## Ca2LaBiO6 (R-3, No. 148)
r2SCAN results
hydrostatic bulk modulus: 112 GPa

## AgNi6S8 (R-3)
r2SCAN results
magnetisation: 0.12 T
spin polarisation at Fermi level: 32 %

## Be4Te3Se (P-4m2), V on Be's site, site 2g at 0 0.5 0.61, in the growth that favours it most
r²SCAN with HSE06 band edges results
formation energy with Fermi level at valence band top (charge +1): 0.51 eV
formation energy with Fermi level at valence band top (charge 0): 1.18 eV
formation energy with Fermi level at valence band top (charge -1): 3.59 eV
formation energy with Fermi level at valence band top (charge -2): 6.76 eV

## SrAgPb2Cl8 (P2/m, No. 10)
r²SCAN+rVV10 results
field gradient Vzz (Ag): -6.85 ×10²¹ V/m²
field gradient's asymmetry (Ag): 0.06
field gradient Vzz (Sr): 5.17 ×10²¹ V/m²
field gradient's asymmetry (Sr): 0.10
quadrupole coupling size (Sr): 38.1 MHz
highest NQR line (Sr): 6.35 MHz